Calculated properties

Crystal  Space group  Method  Result  lab value
Li2TlGaO4  I-42m  r2SCAN  electron effective mass for density of states calculations 0.30 m_e; effective density of states in the conduction band at room temperature 4.1e+18 cm^-3; energy distance from the lowest conduction band to the next 4.72 eV; effective mass of a hole (m*$_{h}$) 1.9 m_e; hole DOS mass m$_{dh}$ 2.2 m_e; valence-band effective DOS at room temperature 8.1e+19 cm^-3  -
ZnTe  F-43m  r2SCAN+rVV10  electron effective mass for density of states calculations 0.12 m_e; effective density of states in the conduction band at room temperature 1e+18 cm^-3; energy distance from the lowest conduction band to the next 2.78 eV; effective mass of a hole (m*$_{h}$) 0.49 m_e; hole DOS mass m$_{dh}$ 1.5 m_e; valence-band effective DOS at room temperature 4.7e+19 cm^-3  hole mass 0.6 m_e (zincblende)
TiV$_{7}$O$_{12}$  P1  r2SCAN+U  electron effective mass for density of states calculations 13 m_e; effective density of states in the conduction band at room temperature 1.2e+21 cm^-3; E(next same-spin CB) − E(lowest CB) 0.04 eV; effective mass of a hole (m*$_{h}$) 2.8 m_e; hole DOS mass m$_{dh}$ 6.1 m_e; valence-band effective DOS at room temperature 3.8e+20 cm^-3  -
AgSbF$_{4}$  I4$_{1}$md  r2SCAN  electron effective mass for density of states calculations 6.6 m_e; effective density of states in the conduction band at room temperature 4.3e+20 cm^-3; energy distance from the lowest conduction band to the next 0.20 eV; effective mass of a hole (m*$_{h}$) 0.66 m_e; hole DOS mass m$_{dh}$ 0.93 m_e; valence-band effective DOS at room temperature 2.2e+19 cm^-3  -
Rb2Li2RhO4  C2/m  r2SCAN  electron effective mass for density of states calculations 2.5 m_e; effective density of states in the conduction band at room temperature 1e+20 cm^-3; E(next same-spin CB) − E(lowest CB) 1.77 eV; E$_{CBM}$(opposite spin) − E$_{CBM}$ 1.30 eV; effective mass of a hole (m*$_{h}$) 3.4 m_e; hole DOS mass m$_{dh}$ 4.5 m_e  -
LiLu(CO3)2  R-3  r2SCAN  electron effective mass for density of states calculations 1.1 m_e; effective density of states in the conduction band at room temperature 2.8e+19 cm^-3; energy distance from the lowest conduction band to the next 0.80 eV; effective mass of a hole (m*$_{h}$) 2.6 m_e; hole DOS mass m$_{dh}$ 8.0 m_e; valence-band effective DOS at room temperature 5.7e+20 cm^-3  -
KMgRhF$_{6}$  Imma  r2SCAN  electron effective mass for density of states calculations 6.9 m_e; effective density of states in the conduction band at room temperature 4.5e+20 cm^-3; energy distance from the lowest conduction band to the next 0.76 eV; effective mass of a hole (m*$_{h}$) 5.3 m_e; hole DOS mass m$_{dh}$ 8.3 m_e; valence-band effective DOS at room temperature 6e+20 cm^-3  -
Y$_{6}$NiI$_{10}$  P-1  r2SCAN+rVV10  electron effective mass for density of states calculations 1.4 m_e; effective density of states in the conduction band at room temperature 4.2e+19 cm^-3; energy distance from the lowest conduction band to the next 0.05 eV; effective mass of a hole (m*$_{h}$) 1.9 m_e; hole DOS mass m$_{dh}$ 2.4 m_e; valence-band effective DOS at room temperature 9.6e+19 cm^-3  -
CrPSe  P2$_{1}$3  r2SCAN  electron effective mass for density of states calculations 4.2 m_e; effective density of states in the conduction band at room temperature 2.2e+20 cm^-3; E(next same-spin CB) − E(lowest CB) 0.00 eV; E$_{CBM}$(opposite spin) − E$_{CBM}$ 0.18 eV; effective mass of a hole (m*$_{h}$) 0.46 m_e; hole DOS mass m$_{dh}$ 1.5 m_e  -
Sr$_{3}$CrN$_{4}$  Pnma  r2SCAN  electron effective mass for density of states calculations 1.6 m_e; effective density of states in the conduction band at room temperature 5.3e+19 cm^-3; energy distance from the lowest conduction band to the next 0.16 eV; effective mass of a hole (m*$_{h}$) 2.2 m_e; hole DOS mass m$_{dh}$ 3.8 m_e; valence-band effective DOS at room temperature 1.8e+20 cm^-3  -
Ca$_{2}$MnTaO$_{6}$  P2$_{1}$/m  r2SCAN+U  electron effective mass for density of states calculations 4.5 m_e; effective density of states in the conduction band at room temperature 2.4e+20 cm^-3; E(next same-spin CB) − E(lowest CB) 1.21 eV; effective mass of a hole (m*$_{h}$) 7.2 m_e; hole DOS mass m$_{dh}$ 6.7 m_e; valence-band effective DOS at room temperature 4.4e+20 cm^-3  -
Cd2P2Se6  R-3  r2SCAN+rVV10  electron effective mass for density of states calculations 0.28 m_e; effective density of states in the conduction band at room temperature 3.7e+18 cm^-3; energy distance from the lowest conduction band to the next 0.80 eV; effective mass of a hole (m*$_{h}$) 0.92 m_e; hole DOS mass m$_{dh}$ 3.9 m_e; valence-band effective DOS at room temperature 1.9e+20 cm^-3  -
melilite Sr$_{2}$CoSi$_{2}$O$_{7}$  -  r2SCAN+U  electron effective mass for density of states calculations 0.46 m_e; effective density of states in the conduction band at room temperature 7.8e+18 cm^-3; E(next same-spin CB) − E(lowest CB) 0.38 eV; effective mass of a hole (m*$_{h}$) 19 m_e; hole DOS mass m$_{dh}$ 13 m_e; valence-band effective DOS at room temperature 1.1e+21 cm^-3  -
Rb4SiO4  P-1  r2SCAN  electron effective mass for density of states calculations 0.46 m_e; effective density of states in the conduction band at room temperature 7.7e+18 cm^-3; energy distance from the lowest conduction band to the next 1.16 eV; effective mass of a hole (m*$_{h}$) 10 m_e; hole DOS mass m$_{dh}$ 14 m_e; valence-band effective DOS at room temperature 1.4e+21 cm^-3  -
Na2InO2F  Pmmn  r2SCAN  electron effective mass for density of states calculations 0.47 m_e; effective density of states in the conduction band at room temperature 8e+18 cm^-3; energy distance from the lowest conduction band to the next 2.30 eV; effective mass of a hole (m*$_{h}$) 1.4 m_e; hole DOS mass m$_{dh}$ 4.9 m_e; valence-band effective DOS at room temperature 2.8e+20 cm^-3  -
PdSe$_{6}$Cl$_{2}$  P2$_{1}$/c  r2SCAN+rVV10  electron effective mass for density of states calculations 4.6 m_e; effective density of states in the conduction band at room temperature 2.5e+20 cm^-3; energy distance from the lowest conduction band to the next 0.00 eV; effective mass of a hole (m*$_{h}$) 2.6 m_e; hole DOS mass m$_{dh}$ 2.5 m_e; valence-band effective DOS at room temperature 1e+20 cm^-3  -
gamma-eucryptite (LiAlSiO$_{4}$)  Pc  r2SCAN  electron effective mass for density of states calculations 0.50 m_e; effective density of states in the conduction band at room temperature 8.9e+18 cm^-3; energy distance from the lowest conduction band to the next 2.22 eV; effective mass of a hole (m*$_{h}$) 6.8 m_e; hole DOS mass m$_{dh}$ 8.4 m_e; valence-band effective DOS at room temperature 6.1e+20 cm^-3  -
Suzuki-phase Na$_{6}$FeCl$_{8}$  -  r2SCAN+U  electron effective mass for density of states calculations 18 m_e; effective density of states in the conduction band at room temperature 1.9e+21 cm^-3; E(next same-spin CB) − E(lowest CB) 0.20 eV; hole DOS mass m$_{dh}$ 17 m_e; valence-band effective DOS at room temperature 1.7e+21 cm^-3; valence-band separation E$_{v1}$ − E$_{v2}$ within the VBM spin channel 0.67 eV  -
ThRuH$_{6}$  R-3m  r2SCAN  electron effective mass for density of states calculations 2.7 m_e; effective density of states in the conduction band at room temperature 1.1e+20 cm^-3; energy distance from the lowest conduction band to the next 0.99 eV; effective mass of a hole (m*$_{h}$) 3.3 m_e; hole DOS mass m$_{dh}$ 17 m_e; valence-band effective DOS at room temperature 1.7e+21 cm^-3  -
SrBiO$_{2}$(NO$_{3}$)  Cm  r2SCAN  electron effective mass for density of states calculations 4.0 m_e; effective density of states in the conduction band at room temperature 2e+20 cm^-3; energy distance from the lowest conduction band to the next 0.14 eV; effective mass of a hole (m*$_{h}$) 2.3 m_e; hole DOS mass m$_{dh}$ 2.3 m_e; valence-band effective DOS at room temperature 8.8e+19 cm^-3  -
S$_{8}$O  Pca2$_{1}$  r2SCAN+rVV10  electron effective mass for density of states calculations 2.1 m_e; effective density of states in the conduction band at room temperature 7.7e+19 cm^-3; energy distance from the lowest conduction band to the next 0.12 eV; effective mass of a hole (m*$_{h}$) 4.1 m_e; hole DOS mass m$_{dh}$ 5.5 m_e; valence-band effective DOS at room temperature 3.3e+20 cm^-3  -
Na3TlPa2Se6  C2/m  r2SCAN+rVV10  electron effective mass for density of states calculations 4.8 m_e; effective density of states in the conduction band at room temperature 2.6e+20 cm^-3; E(next same-spin CB) − E(lowest CB) 0.05 eV; hole DOS mass m$_{dh}$ 19 m_e; valence-band effective DOS at room temperature 2e+21 cm^-3; valence-band separation E$_{v1}$ − E$_{v2}$ within the VBM spin channel 0.05 eV  -
Pr$_{2}$GeBr$_{2}$  P-3m1  r2SCAN+rVV10  electron effective mass for density of states calculations 0.96 m_e; effective density of states in the conduction band at room temperature 2.4e+19 cm^-3; energy distance from the lowest conduction band to the next 2.39 eV; effective mass of a hole (m*$_{h}$) 1.2 m_e; hole DOS mass m$_{dh}$ 2.5 m_e; valence-band effective DOS at room temperature 1e+20 cm^-3  -
KLiTiSe$_{3}$  C2/c  r2SCAN+rVV10  electron effective mass for density of states calculations 4.2 m_e; effective density of states in the conduction band at room temperature 2.2e+20 cm^-3; energy distance from the lowest conduction band to the next 0.41 eV; effective mass of a hole (m*$_{h}$) 0.47 m_e; hole DOS mass m$_{dh}$ 0.49 m_e; valence-band effective DOS at room temperature 8.5e+18 cm^-3  -